Computed values

crystal, space group, theory, remark, result, expt.
LiPO2, P2_1/m, HSE06+D3, -, ρ 2.496 g/cm3; nearest-neighbor distance averaged over all atoms 1.659 Å; unit-cell parameter a 4.885 Å; b lattice parameter 2.668 Å; cell length c 7.222 Å; angle β between the conventional lattice vectors a and c 98.80 °, -
Sr2MgH6, P-3m1, r2SCAN+rVV10, -, ρ 3.18 g/cm3; decomposition energy (negative if stable) -1 meV per atom; cohesive energy Ec 2.76 eV atom⁻¹, -
BaNbAs2, P6_3/mmc, r²SCAN, -, ρ 6.447 g/cm3; nearest-neighbor distance averaged over all atoms 2.808 Å; unit-cell parameter a 3.899 Å; cell length c 14.87 Å; average distance from the Nb site to its 6 nearest neighbors 2.680 Å, -
strontium aluminum tantalate (Sr2AlTaO6), P4/mmm, r²SCAN, -, ρ 6.588 g/cm3; nearest-neighbor distance averaged over all atoms 2.084 Å; unit-cell parameter a 3.932 Å; cell length c 7.813 Å; average distance from the Sr site to its 12 nearest neighbors 2.782 Å, -
titanium diboride (TiB2), C2/m, r²SCAN, -, ρ 4.23 g/cm3; decomposition energy (negative if stable) 346 meV per atom; cohesive energy Ec 6.46 eV atom⁻¹; DOS at EF 0.19 per eV per atom, "TiB2 (P6/mmm): density 4.5 g/cm³ (pore-free); TiB2 (hexagonal, P6/mmm): cohesive energy 6.53 eV per atom (atomization energy from thermochemical data at 298 K)"
a-Si0.7La0.3O1.85, -, r2SCAN+rVV10, a learned potential made the glass, mass density 3.737 g/cm3; modulus of elasticity 71.482 GPa; ⟨CN_cation⟩ 4.903; mean bond length 2.009 Å; formation energy E_f -3.227 eV atom⁻¹, -
SrZnSnBi, I4/mmm, r²SCAN, -, ρ 6.81 g/cm3; decomposition energy (negative if stable) 122 meV per atom; cohesive energy Ec 2.63 eV atom⁻¹; DOS at EF 0.25 per eV per atom, -
Ba2GeTe2Se2, P2_1/m, r2SCAN+rVV10, -, ρ 5.34 g/cm3; decomposition energy (negative if stable) -10 meV per atom; cohesive energy Ec 4.16 eV atom⁻¹, -